DFT results

r²SCAN predicts that CaFe3Co2 [P6/mmm] has a conventional cell volume (Z = 1) of 88.62 Å³ and a volume per atom of 14.77 Å³.
PBEsol gives Zn₈Mg [#139] a cell volume V of 266.4 Å³ and a number of atoms in the cell of 18.
PBE predicts that NiZr₂As₂ [#194] has a unit cell volume of 177.0 Å³ and a number of atoms in the cell of 10.
r²SCAN predicts that chalcopyrite SnMgAs₂ has a volume of the unit cell (Z = 4) of 443.0 Å³.